DFT results

GGA-PBEsol predicts that W4Ge3Si5 in Cm (+3.6% biaxial strain in the (010) plane) has a density of states within about 0.4 eV of the Fermi level of 0.229 states/eV per atom, an energy relative to the unstrained cell of 54.18 meV/atom and a mean in-plane stress, positive in tension of 15.76 GPa. HSE predicts that HfNb2O4 in I4_1/amd, tetragonal (remark: doubtful: this method may have relaxed the cell to another structure than the given one) has a density of states within about 0.4 eV of the Fermi level of 0.242 states/eV per atom. r²SCAN+D3(BJ)-ATM predicts that Ca2Pt5AuAl4 in Cmmm, orthorhombic (remark: doubtful) has a density of states within about 0.4 eV of the Fermi level of 0.278 states/eV per atom and an energy of mixing from CaPt3Al2 and CaAu3Al2 in the P6/mmm structure of 3.353 meV/atom. HSE gives P substituting for Se (site 1 of 5) in Pt4SSe5Te2 in P3m1 (1 in 15) a density of states within about 0.4 eV of the Fermi level of 0.160 states/eV per atom.